DFT results

| formula | space group | system | theory | lowest zone-centre optic mode frequency (negative when imaginary) [1/cm] |
|---|---|---|---|---|
| PbAt2 | P63mc | +2.4% uniaxial strain along [11-20] | LDA | 14.12 |